r²SCAN run on LaMgCu2Si2 [#164] finished: imaginary dielectric function ε_2 (interband only) at 0.5 eV = 38, imaginary dielectric function ε_2 (interband only) at 0.75 eV = 25, imaginary dielectric function ε_2 (interband only) at 1 eV = 19, imaginary dielectric function ε_2 (interband only) at 1.25 eV = 18, imaginary dielectric function ε_2 (interband only) at 1.5 eV = 17, imaginary dielectric function ε_2 (interband only) at 2 eV = 14
r²SCAN run on NiSi [Pmmn] finished: imaginary dielectric function ε_2 (interband only) at 0.5 eV = 16, imaginary dielectric function ε_2 (interband only) at 0.75 eV = 21, imaginary dielectric function ε_2 (interband only) at 1 eV = 21, imaginary dielectric function ε_2 (interband only) at 1.25 eV = 23, imaginary dielectric function ε_2 (interband only) at 1.5 eV = 23, imaginary dielectric function ε_2 (interband only) at 2 eV = 21
r²SCAN run on YRuCu [#74] finished: imaginary dielectric function ε_2 (interband only) at 0.5 eV = 56, imaginary dielectric function ε_2 (interband only) at 0.75 eV = 54, imaginary dielectric function ε_2 (interband only) at 1 eV = 40, imaginary dielectric function ε_2 (interband only) at 1.25 eV = 29, imaginary dielectric function ε_2 (interband only) at 1.5 eV = 31, imaginary dielectric function ε_2 (interband only) at 2 eV = 26
r²SCAN run on Zr6GeTe2 [#189] finished: imaginary dielectric function ε_2 (interband only) at 0.5 eV = 66, imaginary dielectric function ε_2 (interband only) at 0.75 eV = 41, imaginary dielectric function ε_2 (interband only) at 1 eV = 25, imaginary dielectric function ε_2 (interband only) at 1.25 eV = 31, imaginary dielectric function ε_2 (interband only) at 1.5 eV = 36, imaginary dielectric function ε_2 (interband only) at 2 eV = 29
r²SCAN run on ordered ScIn1.5Al0.5 [#65] finished: imaginary dielectric function ε_2 (interband only) at 0.5 eV = 62, imaginary dielectric function ε_2 (interband only) at 0.75 eV = 49, imaginary dielectric function ε_2 (interband only) at 1 eV = 36, imaginary dielectric function ε_2 (interband only) at 1.25 eV = 26, imaginary dielectric function ε_2 (interband only) at 1.5 eV = 28, imaginary dielectric function ε_2 (interband only) at 2 eV = 25
r²SCAN run on NbO2 [P2/c] finished: imaginary dielectric function ε_2 (interband only) at 3 eV = 2.5, imaginary dielectric function ε_2 (interband only) at 5 eV = 5.8
r²SCAN run on Sr3Cu4Ga4 [#217] finished: imaginary dielectric function ε_2 (interband only) at 3 eV = 6.9, imaginary dielectric function ε_2 (interband only) at 5 eV = 6.4
r2SCAN+rVV10 run on La2InSb4 [#115] finished: imaginary dielectric function ε_2 (interband only) at 0.5 eV = 27, imaginary dielectric function ε_2 (interband only) at 0.75 eV = 21, imaginary dielectric function ε_2 (interband only) at 1 eV = 17, imaginary dielectric function ε_2 (interband only) at 1.25 eV = 9.7, imaginary dielectric function ε_2 (interband only) at 1.5 eV = 9.3, imaginary dielectric function ε_2 (interband only) at 2 eV = 13
r²SCAN run on Zr3Ni4Al2 [#12] finished: imaginary dielectric function ε_2 (interband only) at 3 eV = 13, imaginary dielectric function ε_2 (interband only) at 5 eV = 8.5
r²SCAN run on Fe2CrGe [#216] finished: imaginary dielectric function ε_2 (interband only) at 0.5 eV = 23, imaginary dielectric function ε_2 (interband only) at 0.75 eV = 23, imaginary dielectric function ε_2 (interband only) at 1 eV = 26, imaginary dielectric function ε_2 (interband only) at 1.25 eV = 32, imaginary dielectric function ε_2 (interband only) at 1.5 eV = 34, imaginary dielectric function ε_2 (interband only) at 2 eV = 22
r²SCAN run on LaAu [Pnma] finished: imaginary dielectric function ε_2 (interband only) at 0.5 eV = 81, imaginary dielectric function ε_2 (interband only) at 0.75 eV = 48, imaginary dielectric function ε_2 (interband only) at 1 eV = 43, imaginary dielectric function ε_2 (interband only) at 1.25 eV = 35, imaginary dielectric function ε_2 (interband only) at 1.5 eV = 22, imaginary dielectric function ε_2 (interband only) at 2 eV = 13
r²SCAN run on Ta2Cu3Ge [#194] finished: imaginary dielectric function ε_2 (interband only) at 0.5 eV = 61, imaginary dielectric function ε_2 (interband only) at 0.75 eV = 43, imaginary dielectric function ε_2 (interband only) at 1 eV = 33, imaginary dielectric function ε_2 (interband only) at 1.25 eV = 37, imaginary dielectric function ε_2 (interband only) at 1.5 eV = 32, imaginary dielectric function ε_2 (interband only) at 2 eV = 18
r²SCAN run on Y4AlSn3 [Pmm2] finished: imaginary dielectric function ε_2 (interband only) at 0.5 eV = 30, imaginary dielectric function ε_2 (interband only) at 0.75 eV = 26, imaginary dielectric function ε_2 (interband only) at 1 eV = 18, imaginary dielectric function ε_2 (interband only) at 1.25 eV = 12, imaginary dielectric function ε_2 (interband only) at 1.5 eV = 12, imaginary dielectric function ε_2 (interband only) at 2 eV = 14
r²SCAN run on BaRuGa2Al [P4/mmm] finished: imaginary dielectric function ε_2 (interband only) at 3 eV = 16, imaginary dielectric function ε_2 (interband only) at 5 eV = 7.7
r²SCAN run on Ho2Zn17 [R-3m] finished: imaginary dielectric function ε_2 (interband only) at 3 eV = 23, imaginary dielectric function ε_2 (interband only) at 5 eV = 5.4
r²SCAN run on Ti4Zn2In5 [#10] finished: imaginary dielectric function ε_2 (interband only) at 3 eV = 12, imaginary dielectric function ε_2 (interband only) at 5 eV = 14